DFT results

Q: What does r²SCAN+rVV10 give for AgHgI3 in C2/m, No. 12?
A: The unit cell volume is 735.0 Å³ and the number of atoms in the cell is 20.

Task: estimate the PET-OMat-S (machine-learned potential) result for Li2CdSiSe3Te in Cm, No. 8.
Answer: unit cell volume (16 atoms) 416.6 Å³ and volume per atom 26.04 Å³

Task: estimate the DFT (r2SCAN) result for LiMgGaF6 in P42nm.
Answer: unit cell volume (Z = 2) 188.8 Å³

Task: estimate the DFT (r2SCAN) result for MgZrN2 in I4_1/amd, No. 141.
Answer: unit cell volume (Z = 4) 182.6 Å³ and volume per atom 11.41 Å³

Task: estimate the r²SCAN+U result for Sr2BiCoO6 in P-1, No. 2.
Answer: unit cell volume (10 atoms) 131.9 Å³

Q: What does r²SCAN-L give for CdMg4S2Se3 in I-4m2, No. 119?
A: The unit cell volume is 499.7 Å³ and the number of formula units Z is 2.

Task: estimate the DFT (r2SCAN) result for Ag3ZrF7 in Cm, No. 8.
Answer: unit cell volume 319.7 Å³, number of formula units Z 2 and volume per atom 14.53 Å³

Task: estimate the DFT (PBEsol) result for In2BN3 in P3m1, No. 156.
Answer: unit cell volume 146.9 Å³, number of atoms in the cell 12 and volume per atom 12.24 Å³

Task: estimate the DFT (r2SCAN) result for Eu5Si3 in I4/mcm, No. 140.
Answer: unit cell volume (Z = 4) 902.4 Å³ and volume per atom 28.20 Å³

Task: estimate the r²SCAN+rVV10 result for Cu3MgBr5 in P1, No. 1.
Answer: unit cell volume (9 atoms) 221.0 Å³

Task: estimate the DFT (PBEsol) result for Sr2MnVO6 in Fm-3m, No. 225 (remark: doubtful).
Answer: unit cell volume 436.0 Å³, number of atoms in the cell 40 and volume per atom 10.90 Å³

Task: estimate the DFT (r2SCAN) result for LaFe4Al8 in P1, No. 1.
Answer: unit cell volume 399.4 Å³ and number of formula units Z 2